formula & symmetry & theory & result \\
\hline
Cu$_3$Rh$_2$ & R$\bar{3}$m & r2SCAN & unit-cell volume (hexagonal axes, Z = 3) 188.5 Å³ \\
diantimony tritelluride & Immm & PBE+D3(BJ) & unit-cell volume 610.7 Å³; number of atoms in the cell 20 \\